Q: What does r2SCAN+U shifted to the HSE06 gap give for monoclinic ZnMnGe₂O₆ (space group P2₁/c, #14)?
A: The long-wavelength refractive index is 1.82, the ε_∞ is 3.33, the RI at 589 nm is 1.86, the long-wavelength Δn is 0.031, the birefringence (λ = 589 nm) is 0.031 and the Abbe no. is 33.

Task: estimate the r2SCAN+rVV10 shifted to the HSE06 gap result for triclinic Fr₃Pu₂Cl₈ (space group P1̄, #2).
Answer: long-wavelength refractive index 2.20, ε_∞ 4.82, RI at 589 nm 1.80, long-wavelength Δn 1.077, birefringence (λ = 589 nm) 0.185 and lowest photon energy with direct absorption coefficient α_dir ≥ 1 μm⁻¹ 0.59 eV

Task: estimate the r2SCAN shifted to the HSE06 gap result for monoclinic ordered Hf₀.₅Ti₀.₅PdSn (space group Pm, #6).
Answer: long-wavelength refractive index 4.40, ε_∞ 19.4, RI at 589 nm 5.26, long-wavelength Δn 0.018, birefringence (λ = 589 nm) 0.175 and lowest photon energy with direct absorption coefficient α_dir ≥ 1 μm⁻¹ 1.29 eV

Q: What does r2SCAN shifted to the HSE06 gap give for orthorhombic Rb₂CuCl₂F₂ (space group Immm, #71)?
A: The long-wavelength refractive index is 1.62, the ε_∞ is 2.61, the RI at 589 nm is 1.64, the long-wavelength Δn is 0.120, the birefringence (λ = 589 nm) is 0.149 and the Abbe no. is 29.

Q: What does r2SCAN shifted to the HSE06 gap give for cubic Ag₂HfTeO₆ (space group Fm3̄m, #225)?
A: The long-wavelength refractive index is 2.04, the ε_∞ is 4.17, the RI at 589 nm is 2.08, the Abbe no. is 37, the lowest photon energy with direct absorption coefficient α_dir ≥ 1 μm⁻¹ is 4.57 eV and the calculated E_onset − E_g is 1.23 eV.

Q: What does r2SCAN+rVV10 shifted to the HSE06 gap give for monoclinic HfSn₂F₈ (space group C2/m, #12)?
A: The long-wavelength refractive index is 1.68, the ε_∞ is 2.84, the RI at 589 nm is 1.72, the long-wavelength Δn is 0.061, the birefringence (λ = 589 nm) is 0.077 and the Abbe no. is 29.

Q: What does r2SCAN shifted to the HSE06 gap give for triclinic BaZr(IO₃)₆ (space group P1̄, #2)?
A: The long-wavelength refractive index is 1.95, the ε_∞ is 3.81, the RI at 589 nm is 2.00, the long-wavelength Δn is 0.079, the birefringence (λ = 589 nm) is 0.085 and the Abbe no. is 27.

Q: What does r2SCAN shifted to the HSE06 gap give for monoclinic LaIO₅ (space group C2/c, #15)?
A: The long-wavelength refractive index is 1.91, the ε_∞ is 3.63, the RI at 589 nm is 1.95, the long-wavelength Δn is 0.044, the birefringence (λ = 589 nm) is 0.051 and the Abbe no. is 30.